Simulation summary

r²SCAN+rVV10 run on TiSm₃Sb₅ (P6₃/mcm, #193) finished: nearest neighbours (Ti–Sb) = 2.84 Å, nearest neighbours (Sb–Sb) = 3.08 Å, nearest neighbours (Sm–Sb) = 3.14 Å
DFT-r2SCAN run on Pa₄Na₃RbO₁₂ (Im-3, #204) finished: nearest neighbours (Pa–O) = 2.19 Å, nearest neighbours (Na–O) = 2.43 Å, nearest neighbours (Rb–O) = 3.01 Å